ordered ZrSb0.5As0.5 in R3m was studied in r2SCAN, where its CIE L* equals 76, its a* coordinate in CIELAB color space equals 0.00, its colour coordinate b* equals 2 and its CIE 1976 a,b chroma equals 2.
Within r2SCAN, Sn2AgBa in Cmcm is found to have a CIE L* of 74, an a* coordinate in CIELAB color space of -1, a colour coordinate b* of 3 and a CIE 1976 a,b chroma of 3.
Within r2SCAN, LaScPd2Zn2 in P-3m1 is found to have a CIE L* of 77, an a* coordinate in CIELAB color space of 7, a colour coordinate b* of 9 and a CIE 1976 a,b chroma of 12.
Sn2AsS in R-3m was studied in r2SCAN, where its CIE L* equals 86, its a* coordinate in CIELAB color space equals -2, its colour coordinate b* equals 2 and its CIE 1976 a,b chroma equals 2.
InTlMg2 in R-3m was studied in r2SCAN, where its CIE L* equals 86, its a* coordinate in CIELAB color space equals 1, its colour coordinate b* equals -9 and its CIE 1976 a,b chroma equals 9.
Within r2SCAN, CaLaIn2 in P4/mmm is found to have a CIE L* of 84, an a* coordinate in CIELAB color space of -3, a colour coordinate b* of 3 and a CIE 1976 a,b chroma of 4.
PdMoZr2 in P4/mmm was studied in r2SCAN, where its CIE L* equals 81, its a* coordinate in CIELAB color space equals -3, its colour coordinate b* equals 0.00 and its CIE 1976 a,b chroma equals 3.
Within r2SCAN, Al2Zn3Au8 in Cmmm is found to have a CIE L* of 90, an a* coordinate in CIELAB color space of -1, a colour coordinate b* of 5 and a CIE 1976 a,b chroma of 5.
PdGa2Al in Cmcm was studied in r2SCAN, where its CIE L* equals 85, its a* coordinate in CIELAB color space equals 0.00, its colour coordinate b* equals -2 and its CIE 1976 a,b chroma equals 2.
AlTiAu2 in P4/mmm was studied in r2SCAN, where its CIE L* equals 78, its a* coordinate in CIELAB color space equals -3, its colour coordinate b* equals 0.00 and its CIE 1976 a,b chroma equals 3.
Pd2Y5Sb in I4/mcm was studied in r2SCAN, where its CIE L* equals 74, its a* coordinate in CIELAB color space equals 2, its colour coordinate b* equals 17 and its CIE 1976 a,b chroma equals 17.
Within r2SCAN, Zn8Mg3Ca in P3m1 is found to have a CIE L* of 89, an a* coordinate in CIELAB color space of 0.00, a colour coordinate b* of 0.00 and a CIE 1976 a,b chroma of 0.00.
InSc6P2Se3 in C2/m was studied in r2SCAN, where its CIE L* equals 66, its a* coordinate in CIELAB color space equals 4, its colour coordinate b* equals 6 and its CIE 1976 a,b chroma equals 7.
Within r2SCAN+rVV10, La5ScSe6 in C2/m is found to have a CIE L* of 56, an a* coordinate in CIELAB color space of 9, a colour coordinate b* of 19 and a CIE 1976 a,b chroma of 21.
Ir6TaSc in P4/mmm was studied in r2SCAN, where its CIE L* equals 77, its a* coordinate in CIELAB color space equals 1, its colour coordinate b* equals -6 and its CIE 1976 a,b chroma equals 6.
Within r2SCAN, Cr2B in I4/mcm is found to have a CIE L* of 81, an a* coordinate in CIELAB color space of 3, a colour coordinate b* of 1 and a CIE 1976 a,b chroma of 3.
Zn3CaSi2 in C2/m was studied in r2SCAN, where its CIE L* equals 79, its a* coordinate in CIELAB color space equals 0.00, its colour coordinate b* equals -2 and its CIE 1976 a,b chroma equals 2.
ordered Ta0.4375Nb0.5625 in Pm-3m was studied in r2SCAN, where its CIE L* equals 73, its a* coordinate in CIELAB color space equals 4, its colour coordinate b* equals -4 and its CIE 1976 a,b chroma equals 6.
Ga4PdRh3La2 in P-4m2 was studied in r2SCAN, where its CIE L* equals 79, its a* coordinate in CIELAB color space equals -4, its colour coordinate b* equals 0.00 and its CIE 1976 a,b chroma equals 4.
SnRhSm in P-62m was studied in r2SCAN, where its CIE L* equals 76, its a* coordinate in CIELAB color space equals -4, its colour coordinate b* equals 3 and its CIE 1976 a,b chroma equals 5.
Within r2SCAN, LaMg4Zn8 in I4/mmm is found to have a CIE L* of 90, an a* coordinate in CIELAB color space of -1, a colour coordinate b* of 1 and a CIE 1976 a,b chroma of 2.
Within r2SCAN, CuNiBaSi in P-6m2 is found to have a CIE L* of 76, an a* coordinate in CIELAB color space of -2, a colour coordinate b* of 11 and a CIE 1976 a,b chroma of 11.
Sn4AgIr2 in R-3m was studied in r2SCAN, where its CIE L* equals 76, its a* coordinate in CIELAB color space equals -1, its colour coordinate b* equals 1 and its CIE 1976 a,b chroma equals 2.
Within r2SCAN, Ni2ZnGe in Fm-3m is found to have a CIE L* of 71, an a* coordinate in CIELAB color space of -5, a colour coordinate b* of -6 and a CIE 1976 a,b chroma of 8.